Computed values

SnIr₂Mg₂ (#15) was studied in DFT (r2SCAN), where its zz component of the Mg electric-field-gradient tensor in its principal axis system equals 1.89 ×10²¹ V/m², its η_Q(Mg) equals 0.56, its Mg quadrupolar coupling constant C_Q (absolute value) equals 9.11 MHz, its highest Mg NQR frequency equals 2.59 MHz, its zz component of the Sn electric-field-gradient tensor in its principal axis system equals -26.7 ×10²¹ V/m² and its η_Q(Sn) equals 0.29.

Within DFT (r2SCAN), SnZnAsP (#9) is found to have a zz component of the As electric-field-gradient tensor in its principal axis system of -17.0 ×10²¹ V/m², a η_Q(As) of 0.55, an As quadrupolar coupling constant C_Q (absolute value) of 128 MHz, a highest As NQR frequency of 67.0 MHz, a zz component of the P electric-field-gradient tensor in its principal axis system of -6.37 ×10²¹ V/m² and a η_Q(P) of 0.71.